We ran rVV10 on 2H-molybdenum ditelluride (space group P6<sub>3</sub>/mmc, no. 194) and found that its unit cell volume is 159.4 Å³ and its number of formula units Z is 2. When Ag4TeSe5 (space group P1) is calculated with r2SCAN, the unit cell volume (10 atoms) is 263.1 Å³. When Hf2VMoGa2 (space group P-4m2) is calculated with WC, the unit cell volume (6 atoms) is 100.6 Å³. We ran HSE06 on Sc<sub>3</sub>TaO<sub>7</sub> (space group C222<sub>1</sub>, no. 20) and found that its unit cell volume is 511.6 Å³, its number of atoms in the cell is 44 and its volume per atom is 11.63 Å³.